Crystal  Space group  Case  Theory  Remark  Result  experiment
Zr6CuIn2  #189  -  DFT (r2SCAN)  -  lightness (L*) 77; CIELAB a* (+ red, − green) 1; yellowness (b*) 4; C* (CIELAB color) 4  -
Sr2Pt3AgSi4  #115  -  DFT (r2SCAN)  -  Sr-4d N(E_F) per eV per Sr atom 0.42; Pt-5d N(E_F) per eV per Pt atom 0.27; Ag-4d N(E_F) per eV per Ag atom 0.10; Si-3p N(E_F) per eV per Si atom 0.46  -
In (indium metal)  #63  -  hybrid DFT (HSE06)  -  calculated E_gap 0.00 eV  In (I4/mmm): band gap 0 eV (a metal, no gap)
InAsS3  #62  -  r²SCAN+rVV10  -  S a-axis RMS displacement at 298 K 0.133 Å; u_rms(S) along b at 298 K 0.103 Å; square root of the c-axis mean-square displacement (MSD) of S at 298 K 0.129 Å  -
InGa2Sn  #225  -  DFT (LDA)  -  calculated E_gap 0.00 eV  -
Sc5In4Al  #123  -  DFT (r2SCAN)  -  Drude plasma frequency 3.54 eV; root mean square (RMS) electron velocity on the Fermi surface 4.38 ×10⁵ m/s; resistivity–mean free path product (ρλ) 19.1 ×10⁻¹⁶ Ω m²; minimum plasma energy ħω_p 2.98 eV; maximum plasma frequency 3.79 eV; product of resistivity and electron mean free path along the most favourable axis 16.6 ×10⁻¹⁶ Ω m²  -
HfO2  Pca21  Sr on Hf's site next to Zr on Hf's site  PBE0  the host may rearrange around Sr_Hf–Zr_Hf(+1); the host may rearrange around Sr_Hf(+1)  binding energy of the complex for Sr_{Hf}^{+} + Zr_{Hf}^{0} ⇌ (Sr_{Hf}–Zr_{Hf})^{+} (energy cost of separating the pair) 0.02 eV  -
LaYAl3  #63  -  DFT (r2SCAN)  -  ρλ product along the least favorable axis 58.2 ×10⁻¹⁶ Ω m²  -
AgPbBiF6  #163  -  r²SCAN shifted to the HSE06 gap+SOC  -  long-wavelength refractive index 1.73; electronic dielectric constant 2.99; index of refraction n for 589 nm light 1.77; birefringence Δn at long wavelengths 0.034; birefringence Δn at 589 nm 0.036; Abbe number V_d 27  -
C14H10F6N6  #15  -  r²SCAN+rVV10  -  C–H nearest-neighbor distance 1.08 Å; C–N nearest-neighbor distance 1.32 Å; C–F nearest-neighbor distance 1.34 Å; NN N–N separation 1.36 Å  -
MnPtSnO6  #102  -  r²SCAN+U  -  manganese 3d occupation number per atom 4.8; centroid of the occupied Mn 3d PDOS (E_VBM = 0) -4.77 eV; platinum 5d occupation number per atom 7.6; centroid of the occupied Pt 5d PDOS (E_VBM = 0) -3.89 eV; tin 5s occupation number per atom 0.6; centroid of the occupied Sn 5s PDOS (E_VBM = 0) -7.42 eV  -
Pu3TeCl7  P3m1  -  r²SCAN+rVV10  -  μ_0M 0.46 T  -
ScTiN2  R-3m  -  DFT-PBEsol  -  crystallographic density D_x 4.98 g cm⁻³; signed distance to the hull of all other phases (positive above) -6 meV per atom; DOS(E_F) 0.32 per eV per atom  -
S_Si at the WSi2(110)/Si(001) interface  -  sheet concentration of 0.56×10¹⁴ atoms/cm²  DFT (r2SCAN)  the reference site may not be converged; an idealized interface; this method failed its lab check  solute segregation energy ΔE_seg referenced to a bulk-like site in Si -2.31 eV; E(solute at interface) − E(solute in bulk WSi2) -2.53 eV  -
Y2Ni3Ge4  #64  -  DFT (r2SCAN)  -  germanium 4p occupation number per atom 2.9; DOS-weighted average of E − E_F over occupied Ge 4p states -3.40 eV  -
Sr2Au3Al6  #189  -  DFT (r2SCAN)  -  bulk modulus K 75 GPa  -